DFT results

Within rigid-ion Morse (force field), SrTiO3 in P63/mmc, No. 194 is found to have a volume of the unit cell (30 atoms) of 377.3 Å³ and a volume per atom of 12.58 Å³. Within r²SCAN+rVV10, C10H12N2O10Zn2 in P21/c, No. 14 is found to have a volume of the unit cell of 689.0 Å³ and a number of atoms in the cell of 72. Within DFT-HSE06, MgHfGa2 in P4/mmm, No. 123 is found to have a volume of the unit cell (4 atoms) of 70.35 Å³. Ca3Mg2As2S2 in C2/m, No. 12 was studied in DFT-r2SCAN, where its volume of the unit cell (18 atoms) equals 417.4 Å³ and its volume per atom equals 23.19 Å³. MnGeF8 in Imm2, No. 44 was studied in DFT-r2SCAN, where its volume of the unit cell equals 224.4 Å³, its number of formula units Z equals 2 and its volume per atom equals 11.22 Å³. Within DFT-r2SCAN, SrLi2Pd in Cmcm, No. 63 is found to have a volume of the unit cell of 377.3 Å³, a number of atoms in the cell of 16 and a volume per atom of 23.58 Å³. Tl2LaHoO6 in Pc, No. 7 was studied in DFT-r2SCAN, where its volume of the unit cell equals 293.6 Å³ and its number of formula units Z equals 2. Within MS-PBEl, Mg2GeSe4 in I-42m, No. 121 is found to have a volume of the unit cell (14 atoms) of 401.6 Å³. Within MACE-MPA-0 (machine-learned potential), Hf3ZrCN3 in Pm-3m, No. 221 is found to have a volume of the unit cell of 95.04 Å³ and a number of atoms in the cell of 8. MgIn4GaO8 in R3m, No. 160 was studied in MACE-MPA-0 (machine-learned potential), where its volume of the unit cell (hexagonal axes, 42 atoms) equals 555.1 Å³. LiCuAs2 in Pna21 was studied in DFT-HSE06, where its volume of the unit cell (16 atoms) equals 283.5 Å³. SrMgPt in Pnma was studied in DFT-r2SCAN, where its volume of the unit cell (Z = 4) equals 288.4 Å³. Within DFT-r2SCAN, CaGa2 in Imma, No. 74 is found to have a volume of the unit cell (12 atoms) of 251.4 Å³. LaHgO6I in P312, No. 149 was studied in MACE-MPA-0 (machine-learned potential), where its volume of the unit cell equals 138.0 Å³, its number of atoms in the cell equals 9 and its volume per atom equals 15.33 Å³. GaAlNAs in Pmm2, No. 25 was studied in PET-OMat-S (machine-learned potential), where its volume of the unit cell equals 66.27 Å³, its number of atoms in the cell equals 4 and its volume per atom equals 16.57 Å³. ordered ZnSe0.5S0.5 in P-4m2, No. 115 was studied in DFT-HSE06, where its volume of the unit cell equals 172.1 Å³, its number of atoms in the cell equals 8 and its volume per atom equals 21.52 Å³.